| compound | symmetry | method | result |
|---|---|---|---|
| hexagonal KSc32As28Te8 | P-6m2 | r2SCAN+rVV10 | cell volume V (69 atoms) 1608 Å³ |
| Nb3Te2Se4 | P1 | LDA | cell volume V (Z = 1) 199.7 Å³ |